Within DFT (PBEsol), Li2RbCs3P2 [Pm] ([100] axis strained uniaxially by -1.5%) is found to have a lowest Γ-point phonon frequency excluding acoustic modes (imaginary reported as negative) of 38.60 cm-1.

Within DD-RSH-CAM, as a correction to r2SCAN, the (01-1) surface of Cs8Pb7SnO12 [P1] (remark: about 0.4 eV more on a face of like energy) is found to have a surface ionisation potential of the most stable crystal face calculated with DD-RSH-CAM of 4.39 eV and a depth of the DD-RSH-CAM conduction band minimum below the vacuum level of 0.14 eV.

Sc4Rh2PdSn [R-3m] was studied in r2SCAN meta-GGA, where its imaginary dielectric function ε2 (interband only) at 3 eV equals 11 and its imaginary dielectric function ε2 (interband only) at 5 eV equals 12.

Within MACE-MPA-0 (machine-learned potential), HgCu2SiSe4 [I-42m] is found to have a bulk modulus K of 57 GPa.

Within r2SCAN meta-GGA, Ni5O6 [C2/m] is found to have a calculated energy gap of 0.1 eV.

MnSc2GeO6 [R3] was studied in r2SCAN meta-GGA (remark: doubtful), where its hole effective mass (harmonic mean over directions) equals 3.437 m_e.

Sc4As3Te [Cmmm] was studied in r2SCAN meta-GGA, where its Sc-3d N(EF) per eV per Sc atom equals 0.45, its As-4s N(EF) per eV per As atom equals 0.002, its As-4p N(EF) per eV per As atom equals 0.053, its Te-5s N(EF) per eV per Te atom equals 0.002 and its Te-5p N(EF) per eV per Te atom equals 0.058.

Ti3MgO4 [P-31m] was studied in r2SCAN+U, where its density equals 4.49 g/cm³ and its E_hull (compound itself excluded from the hull) equals 56 meV/atom.

RhMg2CaBa [P4/mmm] was studied in r2SCAN meta-GGA, where its ΔEf equals -0.2 eV per atom.

Within r2SCAN meta-GGA, V2MoRu [Fm-3m] is found to have a bare plasma frequency ωpl of 3.91 eV, a vF,rms of 4.64 ×10⁵ m/s and a bulk resistivity × electron mean free path of 16.8 ×10⁻¹⁶ Ω m².

Within HSE06 hybrid DFT, Li2ThGeSe3S [Pm] is found to have an average distance from Se to its 6 nearest neighbors of 2.860 Å and an average distance from S to its 6 nearest neighbors of 2.805 Å.

SnCa2Ge [P2_1/m] was studied in r2SCAN meta-GGA, where its imaginary dielectric function ε2 (interband only) at 0.5 eV equals 3.6, its imaginary dielectric function ε2 (interband only) at 0.75 eV equals 5.0, its imaginary dielectric function ε2 (interband only) at 1 eV equals 6.2, its imaginary dielectric function ε2 (interband only) at 1.25 eV equals 3.7, its imaginary dielectric function ε2 (interband only) at 1.5 eV equals 6.5 and its imaginary dielectric function ε2 (interband only) at 2 eV equals 11.

Within r2SCAN+rVV10 with HSE06 band edges, a film of XeF2 (101) (I4/mmm) on TiPtGe (110) (F-43m) is found to have a valence-band edge of XeF2 above that of TiPtGe of -0.538 eV and a conduction-band edge of XeF2 above that of TiPtGe of 1.84 eV.

R-3m PdCoO2(01-15) on Pa-3 MgTe2(100) was studied in r2SCAN+rVV10 (remark: this method failed a lab check: work of separation), where its ideal work of separation equals 1.66 J m-2.

Cr2Mn3Te8 [P-3m1] was studied in r2SCAN+rVV10, where its Mn–Te nearest-neighbor distance equals 2.72 Å and its Cr–Te nearest-neighbor distance equals 2.75 Å.

Within r2SCAN+rVV10, amorphous Al0.56Hf0.34Ti0.1O1.72 (remark: a learned potential made the glass) is found to have a Cahill-Watson-Pohl minimum thermal conductivity at room temperature of 1.2 W/m-K, a high-temperature amorphous limit of thermal conductivity (Cahill–Pohl) of 1.4 W/m-K, a longitudinal acoustic velocity of 5.96 km s⁻¹ and a transverse speed of sound of 3.15 km s⁻¹.

Within r2SCAN meta-GGA, AlPd2Sc2 [C2/c] is found to have a maximum ρλ over the transport axes of 29.4 ×10⁻¹⁶ Ω m².

Within r2SCAN meta-GGA, Zr2Si2SeS [P4mm] is found to have a L* of 72, an a* of -2, a CIELAB yellow-blue coordinate b* of 1 and a C*ab of 3.

Within r2SCAN+rVV10, PtSrBa [C2/m] is found to have an elastic constant C46 of -5.8 GPa.

C10H6Cl2N2S2 [P-1] (at a pressure of 2 GPa) was studied in rVV10, where its hole effective mass (harmonic mean over directions) equals 4.195 m_e.

Within r2SCAN meta-GGA, a neutral F vacancy in BaSnF6 [R-3] (F-rich) is found to have a defect formation enthalpy ΔHf of 4.9 eV.

Within r2SCAN+rVV10, GeSeS [P2_1/c] is found to have an effective electron mass along a* of 0.42 m_e, an electron mass parallel to the b-axis of 0.90 m_e and a conduction-band effective mass along c of 0.91 m_e.

Within r2SCAN meta-GGA, the (10-11) surface of LaZrNi2Ge2 [P-3m1] (ending in half a plane of Zr over Ni) is found to have a workfunction of 3.4 eV.

Within r2SCAN meta-GGA, Ba20Al5Ru7O44 [Pm] is found to have a n(O 2p) per atom summed over filled states of 5.1 and an O 2p-band center vs. EF (occupied states) of -3.43 eV.